Compound  Space group  System  Method  Remark  Seebeck coefficient at 900 K (doping 1e+18 per cm³) [μV/K]  Seebeck coefficient at 900 K (doping 1e+19 per cm³) [μV/K]  Seebeck coefficient at 900 K (doping 1e+20 per cm³) [μV/K]  Seebeck coefficient at 900 K (doping 1e+21 per cm³) [μV/K]
La₄N₂S₃  No. 58  hole-type charge carriers  r²SCAN + spin-orbit coupling  -  688  493  296  120
SrCaYBiO₆  No. 2  electrons in the conduction band  r²SCAN + spin-orbit coupling  -  -683  -486  -295  -133
In3AlSb4  P-43m  holes  HSE06 + spin-orbit coupling  -  338  374  194  79
Sr3B6O11F2  P21  holes  HSE06 + spin-orbit coupling  The holes are so heavy that they may hop rather than move in bands, which the calculation assumes  781  582  383  178